First-principles data

compound; space group; functional; result
rock-salt sodium bromide; Fm-3m; r²SCAN+D3(BJ)-ATM; unit cell volume (8 atoms) 205.6 Å³
TlSe-type thallium indium ditelluride; -; vdW-DF2; unit cell volume (Z = 4) 622.7 Å³
strontium peroxide; C2/c; r²SCAN; "cell volume (Z = 4) 175.6 Å³; volume per atom 14.63 Å³"
Sr4In5La; P4/mmm; HSE; conventional cell volume (10 atoms) 331.5 Å³
CdSnAl4O8; C2/m; SevenNet-l3i5 (machine-learned potential); "unit cell volume 321.8 Å³; number of formula units Z 2; volume per atom 11.49 Å³"
ZrTi2GeO8; I-4; SG4; "unit cell volume 238.9 Å³; number of formula units Z 2; volume per atom 9.953 Å³"
Y6P5Te; C2/m; r²SCAN; cell volume (24 atoms) 573.6 Å³
ScTi3AsP; Amm2; r²SCAN; "unit cell volume 390.8 Å³; number of atoms in the cell 24"
Cd2InAl3O8; R-3m; DFT-LDA; "unit cell volume (hexagonal axes, 42 atoms) 463.0 Å³; volume per atom 11.02 Å³"
Ru2GaAl; P4/mmm; vdW-DF-cx; "volume of the unit cell 53.41 Å³; number of atoms in the cell 4"
NaCaLaF6; P3; vdW-DF3-opt1; volume of the unit cell (Z = 1) 118.0 Å³
Ta2ZnC; R-3m; HSE; "conventional cell volume (hexagonal axes, Z = 3) 171.4 Å³; volume per atom 14.28 Å³"